Computed values

Within SevenNet-0 (machine-learned potential), Zn5Se4Te [R3m] is found to have an elastic stiffness constant C44 of 16.32 GPa, a Voigt-Reuss-Hill Poisson ratio ν_VRH of 0.342, a polycrystalline longitudinal elastic wave velocity vl of 3.922 km/s, a transverse wave speed cT in a polycrystalline solid of 1.921 km/s and a θD^el of 220.5 K.

Within PET-MAD-S 1.6 (machine-learned potential), Al8As3PSb4 [R-3m] is found to have an elastic stiffness constant C44 of 45.44 GPa, a highest Γ-point phonon frequency of the simulation cell of 301.9 cm-1, a mixing energy relative to Al2AsSb and Al2PSb in the R-3m structure of 3.897 meV/atom, a Voigt-Reuss-Hill Poisson ratio ν_VRH of 0.300, a polycrystalline longitudinal elastic wave velocity vl of 5.017 km/s and a transverse wave speed cT in a polycrystalline solid of 2.682 km/s.